We ran MACE-MPA-0 (machine-learned potential) on WSi [P213, No. 198] and found that its unit cell volume (8 atoms) is 117.3 Å³ and its volume per atom is 14.67 Å³. When Sc2S2Se [R-3m, No. 166] is calculated with LDA, the unit cell volume (hexagonal axes, 15 atoms) is 314.3 Å³. When Ba3CuGe5 [P31m, No. 157] is calculated with r2SCAN+rVV10, the unit cell volume is 239.0 Å³, the number of atoms in the cell is 9 and the volume per atom is 26.55 Å³. We ran SevenNet-l3i5 (machine-learned potential) on Y4Ni3PdAs4 [Pmm2, No. 25] and found that its unit cell volume (Z = 1) is 228.8 Å³. When Rb3TeH [Pm-3m, No. 221] is calculated with r2SCAN-L, the unit cell volume is 172.0 Å³ and the number of atoms in the cell is 5. We ran r2SCAN+rVV10 on C12H12N2O2S2 [P21/c] and found that its unit cell volume (Z = 2) is 589.8 Å³. When NaAg3Te4O14 [C2/m, No. 12] is calculated with SevenNet-0 (machine-learned potential), the unit cell volume (44 atoms) is 586.5 Å³ and the volume per atom is 13.33 Å³. We ran r2SCAN on RbNi4Sb12 [Im-3] and found that its unit cell volume (34 atoms) is 803.4 Å³.